Computed values

At the r2SCAN level, Ni₂MoP₃ (P6̄m2) shows a centre of the filled Mo d states of -3.55 eV.